First-principles data

| crystal | symmetry | method | result |
|---|---|---|---|
| K2Ag4S3 | C2/m | r2SCAN | volume of the conventional unit cell 823.7 Å³; number of formula units Z 4 |
| RbBaPS4 | Pnma | r2SCAN+rVV10 | volume of the conventional unit cell (28 atoms) 771.1 Å³ |
| Th2Se3S | P-62m | r2SCAN+rVV10 | volume of the conventional unit cell 438.8 Å³; number of formula units Z 3 |
| RuVSi4 | P4/mmm | r2SCAN | volume of the conventional unit cell 87.36 Å³; number of atoms in the cell 6 |
| C8H6N2O2Se4 | P-1 | rVV10 | volume of the conventional unit cell (22 atoms) 286.1 Å³; volume per atom 13.01 Å³ |
| Mg2STe | R3m | mBEEF | volume of the conventional unit cell (hexagonal axes, 12 atoms) 333.0 Å³ |
| Sc3Ni2Ir | P-3m1 | r2SCAN+rVV10 | volume of the conventional unit cell 190.1 Å³; number of atoms in the cell 12 |
| Ca6TiO8 | Fm-3m | r2SCAN | volume of the conventional unit cell 834.6 Å³; number of formula units Z 4 |